compound & symmetry & method & result \\
\hline
cubic rhenium trioxide & - & PET-MAD-S 1.6 (machine-learned potential) & volume of the unit cell 52.57 Å³; number of atoms in the cell 4 \\
TlSn$_{2}$Se$_{2}$Cl & #31 & optB86b-vdW & cell volume (Z = 2) 341.9 Å³; volume per atom 28.49 Å³ \\
Mg$_{4}$InGa$_{7}$Te$_{16}$ & #1 & DFT-r2SCAN & conventional cell volume 920.9 Å³; number of atoms in the cell 28 \\
KRhTe2 & P-3m1 & DFT-r2SCAN & cell volume V 113.0 Å³; number of atoms in the cell 4 \\
Bi3SbS2Te3Se & Cm & r2SCAN+D3(BJ) & unit-cell volume (Z = 2) 609.3 Å³ \\
Ni$_{2}$ZnSb & #225 & DFT-PBEsol & unit cell volume 215.7 Å³; number of formula units Z 4 \\
Hf$_{3}$TaVSi$_{3}$N & #162 & DFT-r2SCAN & unit cell volume (18 atoms) 265.9 Å³ \\
ZrNbMo$_{2}$Ge$_{2}$ & #99 & TM & cell volume (Z = 1) 100.7 Å³; volume per atom 16.78 Å³ \\
Sn2GeSi3N8 & Pm & r2SCAN+rVV10 & cell volume V 172.4 Å³; number of formula units Z 1 \\
kesterite copper cadmium germanium selenide & - & DFT-PBEsol & unit cell volume 363.2 Å³; number of atoms in the cell 16 \\
Cs$_{2}$Sc$_{4}$O$_{7}$ & #14 & DFT-r2SCAN & unit-cell volume 403.5 Å³; number of formula units Z 2 \\
GeSnO$_{3}$ & #221 & DFT-PBE & unit cell volume (Z = 1) 66.06 Å³ \\